WC gives hexagonal Zr2MoC (space group P63/mmc) (remark: doubtful: it includes the strain energy of another functional's geometry) a formation energy of -0.26 eV atom⁻¹.

r2SCAN predicts that monoclinic ordered In0.5Ga0.5S (space group P2/m) has a formation energy of -0.69 eV atom⁻¹.

r²SCAN+D4 predicts that orthorhombic LuSBr (space group Pmmn) has a formation energy of -2.24 eV atom⁻¹.

r²SCAN+rVV10 gives tetragonal Ta9W4Os3S2 (space group P4mm) a formation energy of -0.40 eV atom⁻¹.

LDA predicts that niobium indium carbide MAX phase has a formation energy of -0.52 eV atom⁻¹.

r2SCAN gives CeNiBC (space group P4/nmm) a formation energy of -0.50 eV atom⁻¹.

r2SCAN predicts that rhombohedral LiLaSnP2 (space group R3m) has a formation energy of -0.95 eV atom⁻¹.

r²SCAN+rVV10 predicts that RuTcI4Cl2 (space group C2/m) has a formation energy of -0.43 eV atom⁻¹.

r²SCAN+rVV10 gives orthorhombic FePdAs4 (space group Fdd2) a formation energy of -0.24 eV atom⁻¹.

r2SCAN gives NbCo4Al3Ge (space group R3m) a formation energy of -0.39 eV atom⁻¹.

r2SCAN gives orthorhombic TiWFeB2 (space group Cmmm) a formation energy of -0.63 eV atom⁻¹.

PBEsol gives tetragonal ordered Hf0.75Ti0.25H2 (space group I4/mmm) a formation energy of -0.60 eV atom⁻¹.

r²SCAN+D4 gives monoclinic ZrGe2F6 (space group C2/m) a formation energy of -2.72 eV atom⁻¹.

r2SCAN predicts that LiAlSi4O10 (space group P2) has a formation energy of -3.02 eV atom⁻¹. In experiments on LiAlSi4O10 (petalite), the formation enthalpy is -4886.5 kJ/mol (298.15 K).

PBE predicts that rhombohedral NaUN2 (space group R-3m) has a formation energy of -1.00 eV atom⁻¹.

r²SCANh gives tetragonal manganese(IV) oxide (space group I4/m) a formation energy of -1.90 eV atom⁻¹. In experiments on MnO2 (pyrolusite, P42/mnm), the formation enthalpy is -520.9 kJ/mol, or -1.8 eV/atom (298 K).

r2SCAN gives Mg5Hg3Sb (space group P63/mcm) a formation energy of -0.17 eV atom⁻¹.

PBEsol predicts that hexagonal SrLaPt2Sb2 (space group P-6m2) has a formation energy of -1.05 eV atom⁻¹.

MACE-MPA-0 (machine-learned potential) predicts that tetragonal ordered PbSe0.5S0.5 (space group P-4m2) has a formation energy of -0.39 eV atom⁻¹.

r²SCAN+rVV10 predicts that triclinic CdIn2Te3Se (space group P1) has a formation energy of -0.53 eV atom⁻¹.

r2SCAN gives orthorhombic ThMnAl (space group Amm2) a formation energy of -0.27 eV atom⁻¹.

PBE gives rhombohedral LiB6S3 (space group R-3) a formation energy of -0.41 eV atom⁻¹.

r2SCAN predicts that tetragonal BaLa2S4 (space group I-42d) has a formation energy of -2.49 eV atom⁻¹.

r2SCAN gives tetragonal U2RuC2 (space group I4/mmm) a formation energy of -0.33 eV atom⁻¹.